Simulation summary

| formula | symmetry | system | method | calculated electronic band gap [eV] | measured |
|---|---|---|---|---|---|
| rock-salt LiCl | Fm-3m | - | r2SCAN0 | 9.1 | band gap 9.5 eV (approximate, exciton absorption not clearly separated, optical absorption) |
| Zr2VSi | P-421m | - | r2SCAN | 0.0 | - |
| K4Pt2Te3Se | Cm | +1.6% biaxial strain parallel to (100) | r2SCANh | 1.6 | - |
| HfZrSe2Te2 | P2/m | - | r2SCAN+D3(BJ)+SOC | 0.0 | - |
| LiAg3Ti2Se6 | P31m | - | HSE06 | 1.0 | - |
| C6H12Te2 | P-1 | at the lattice parameters of C6H12Se2 | GW (G₀W₀@r2SCAN) | 2.6 | - |
| Cs2CrSe2S | C2/c | - | HSE06 | 0.8 | - |
| UPu6O12 | R-3 | - | r2SCAN | 0.0 | - |
| MgHg3S2Se2 | Fmm2 | - | LDA | 0.0 | - |
| CeSiO4 | I41/amd | - | HSE06 | 3.2 | - |
| B19 TiPt | Pmma | - | r2SCAN+rVV10 | 0.0 | - |
| Zr3TaC2N2 | R-3m | +1% biaxial strain in the (0001) plane | mTASK | 0.0 | - |
| Li3Ni2CoO6 | C2/m | - | HSE06 | 1.9 | - |
| Nb2NiPt | Pmm2 | 1/1 SL | TM | 0.0 | - |
| D019 V3Sn | P63/mmc | -1.5% biaxial strain in the (0001) plane, other dimensions held | MS2 | 0.0 | unstrained V3Sn (A15, Pm-3n): band gap 0 eV (a metal, no gap) |
| elpasolite Cs2NaBiF6 | Fm-3m | - | HSE06 | 6.5 | - |
| MnCu4Sn | F-43m | - | r2SCAN | 0.0 | - |
| LiTlMnBr4 | I-4 | - | r2SCAN+U+rVV10 | 3.7 | - |
| InSe2 | P-3m1 | - | HSE06 | 0.0 | - |
| Zr3Te | Amm2 | - | PBEsol | 0.0 | - |
| Mn6Fe3Co2Ni | Cm | +1.5% biaxial strain in the (001) plane | HSEsol | 0.0 | - |
| Ca2MgPt2 | Immm | - | r2SCAN | 0.0 | - |
| ZrMoSi2C4 | P3m1 | P3m1 chemical order, 30% hetero-pairs | r2SCAN+D3(BJ)-ATM | 0.0 | - |
| Cs2RbKV2O7 | C2/m | - | HSE06 | 5.1 | - |
| BiAmO3 | C2/m | - | HSE06 | 2.0 | - |
| Ba2Lu2O5 | P4/mmm | at 20 gigapascals | r2SCAN | 2.1 | - |
| Mg6Hf2ZrIn3 | C2/m | - | r2SCAN+SOC | 0.0 | - |
| Mg2Sn5 | Pmmn | - | HSE06 | 0.0 | - |
| CaMnCl4 | P2/m | - | r2SCAN+U+rVV10 | 4.3 | - |
| KH | Fm-3m | - | LDA | 3.0 | - |
| Zr4Co4Ge7 | I4/mmm | - | r2SCAN | 0.0 | - |
| Ti3PdPt2 | Cmmm | - | r2SCAN | 0.0 | - |